DFT results

When TiW$_7$ [Im$\bar{3}$m] is calculated with r²SCAN, the bulk modulus is 295 GPa.
When Se [C2221] is calculated with r2SCAN+rVV10 shifted to the HSE06 gap, the refractive index at long wavelengths is 2.84, the electronic permittivity is 8.08, the refractive index at 589 nm is 3.45, the birefringence at long wavelengths is 0.382, the birefringence at 589 nm is 0.698 and the onset of direct absorption at 1 per μm is 2.27 eV. Experimentally, Se (amorphous) has an electronic permittivity of 5.95 (square of refractive index). Experimentally, Se (amorphous, glassy) has a refractive index of 2.98 (at 589.3 nm). Experimentally, Se (trigonal, P3121) has a size of the birefringence of 1.04.